Calculated properties

We ran r²SCAN on the Mössbauer signal from 119Sn nuclei in PdPtZn3Sn2 (P63/mmc) and found that its chemical isomer shift of tin relative to SnO2 or CaSnO3 is 1.92 mm/s, its nuclear quadrupole splitting of Sn is 0.17 mm/s, its Sn-site V_zz is -2.04 ×10²¹ V/m² and its EFG asymmetry parameter η at the Sn site is 0.00.
When the Mössbauer signal from 119Sn nuclei in Mn3Pd12Sn (P4/mmm) is calculated with r²SCAN, the chemical isomer shift of tin relative to SnO2 or CaSnO3 is 1.63 mm/s, the nuclear quadrupole splitting of Sn is 0.04 mm/s, the Sn-site V_zz is -0.44 ×10²¹ V/m² and the EFG asymmetry parameter η at the Sn site is 0.00.
When the 119Sn Mössbauer spectrum of Ca2Au6Sn3 (P-62m) is calculated with r²SCAN, the chemical isomer shift of tin relative to SnO2 or CaSnO3 is 1.78 mm/s and the nuclear quadrupole splitting of Sn is 0.08 mm/s.
When the 119Sn Mössbauer spectrum of SrPtSn (C2/m) is calculated with r²SCAN, the chemical isomer shift of tin relative to SnO2 or CaSnO3 is 1.93 mm/s, the nuclear quadrupole splitting of Sn is -1.49 mm/s, the Sn-site V_zz is 15.9 ×10²¹ V/m² and the EFG asymmetry parameter η at the Sn site is 0.91.
We ran r²SCAN on the Mössbauer signal from 119Sn nuclei in CuHfSnS4 (Imma) and found that its chemical isomer shift of tin relative to SnO2 or CaSnO3 is 2.58 mm/s, its nuclear quadrupole splitting of Sn is -0.22 mm/s, its Sn-site V_zz is 2.63 ×10²¹ V/m² and its EFG asymmetry parameter η at the Sn site is 0.31.
When the Mössbauer signal from 119Sn nuclei in Ru2AlSn (P4/mmm) is calculated with r²SCAN, the chemical isomer shift of tin relative to SnO2 or CaSnO3 is 1.09 mm/s, the nuclear quadrupole splitting of Sn is 0.15 mm/s, the Sn-site V_zz is -1.83 ×10²¹ V/m² and the EFG asymmetry parameter η at the Sn site is 0.00.
We ran r²SCAN on the 119Sn Mössbauer spectrum of Rh4Zn3Sn (R-3m) and found that its chemical isomer shift of tin relative to SnO2 or CaSnO3 is 1.28 mm/s, its nuclear quadrupole splitting of Sn is -0.01 mm/s, its Sn-site V_zz is 0.104 ×10²¹ V/m² and its EFG asymmetry parameter η at the Sn site is 0.00.
We ran r²SCAN on the Mössbauer signal from 119Sn nuclei in La4Zn3Sn (R-3m) and found that its chemical isomer shift of tin relative to SnO2 or CaSnO3 is 1.99 mm/s, its nuclear quadrupole splitting of Sn is -0.23 mm/s, its Sn-site V_zz is 2.77 ×10²¹ V/m² and its EFG asymmetry parameter η at the Sn site is 0.00.
We ran r²SCAN on the 119Sn Mössbauer spectrum of SrZnSnF6 (P312) and found that its chemical isomer shift of tin relative to SnO2 or CaSnO3 is 4.54 mm/s, its nuclear quadrupole splitting of Sn is -0.03 mm/s, its Sn-site V_zz is 0.39 ×10²¹ V/m² and its EFG asymmetry parameter η at the Sn site is 0.00.
When the Mössbauer signal from 119Sn nuclei in Ti6TaSn (Amm2) is calculated with r²SCAN, the chemical isomer shift of tin relative to SnO2 or CaSnO3 is 1.51 mm/s, the nuclear quadrupole splitting of Sn is 0.13 mm/s, the Sn-site V_zz is -1.34 ×10²¹ V/m² and the EFG asymmetry parameter η at the Sn site is 0.93.
We ran r²SCAN on the Mössbauer signal from 119Sn nuclei in Y2CuSn (P21/m) and found that its chemical isomer shift of tin relative to SnO2 or CaSnO3 is 1.75 mm/s, its nuclear quadrupole splitting of Sn is 0.23 mm/s, its Sn-site V_zz is -2.63 ×10²¹ V/m² and its EFG asymmetry parameter η at the Sn site is 0.44.
We ran r2SCAN+rVV10 on the Mössbauer signal from 119Sn nuclei in Sr2Pt4SnBi3 (P-4m2) and found that its chemical isomer shift of tin relative to SnO2 or CaSnO3 is 1.87 mm/s, its nuclear quadrupole splitting of Sn is 0.71 mm/s, its Sn-site V_zz is -8.51 ×10²¹ V/m² and its EFG asymmetry parameter η at the Sn site is 0.00.